Computed values

We ran PBEsol+DMFT on cubic VSi in P213, #198 and found that its electronic heat capacity coefficient γ is 2.758 mJ/(mol K²).

When orthorhombic dinickel nitride (Ni2N) in Pnnm, #58 is calculated with PBEsol+DMFT, the electronic heat capacity coefficient γ is 10.854 mJ/(mol K²).

When Zr3PtPd2Al3 in P-62m is calculated with PBEsol+DMFT, the electronic heat capacity coefficient γ is 15.021 mJ/(mol K²).

We ran PBEsol+DMFT on half-Heusler ZnNiSb and found that its electronic heat capacity coefficient γ is 2.850 mJ/(mol K²).

We ran PBEsol+DMFT on monoclinic ScBi3Ru2O9 in C2/m, #12 and found that its electronic heat capacity coefficient γ is 52.16 mJ/(mol K²).

We ran PBEsol+DMFT on orthorhombic TaCo in Cmcm, #63 and found that its electronic heat capacity coefficient γ is 2.372 mJ/(mol K²).

We ran PBEsol+DMFT on orthorhombic TaRu in Cmmm, #65 and found that its electronic heat capacity coefficient γ is 4.438 mJ/(mol K²).

We ran PBEsol+DMFT on trigonal Nb4Ta3Mo2 in P-3m1, #164 and found that its electronic heat capacity coefficient γ is 20.781 mJ/(mol K²).